With PBE, we obtain for Cs2Cu2Se4Ti (P42/mcm, no. 132) a unit cell volume (18 atoms) of 510.5 Å³ and a volume per atom of 28.36 Å³.
With r2SCAN, we obtain for AlCo7MoTa3 (P3m1, no. 156) (remark: doubtful) a unit cell volume of 155.2 Å³, a number of formula units Z of 1 and a volume per atom of 12.93 Å³.